{"formula": "rubidium copper vanadium sulfide RbCu₂VS₄", "sg": "No. 40", "case": "Ba_Rb defect, in the growth environment that most promotes this defect", "xc": "r²SCAN with HSE06 band edges", "remark": "further charges may be stable", "midgap formation energy [eV]": 0.06}
{"formula": "brookite TiO₂", "case": "V_Ti defect, in the growth environment that most promotes this defect", "xc": "r²SCAN with HSE06 band edges", "midgap formation energy [eV]": 3.86}